| formula | symmetry | case | functional | result |
|---|---|---|---|---|
| La6 Rh1 Sn2 | P-62m | - | r2SCAN | density of states at the Fermi level 0.96 per eV per atom |
| Ba2MgB6O12 | R-3 | B vacancy | HSE06 | trap level Et − Ev (+1/0) 2.39 eV; trap depth Ec − Et (+1/0) 4.80 eV; trap level Et − Ev (0/−1) 2.62 eV; trap depth Ec − Et (0/−1) 4.57 eV; trap level Et − Ev (−1/−2) 3.54 eV; trap depth Ec − Et (−1/−2) 3.65 eV |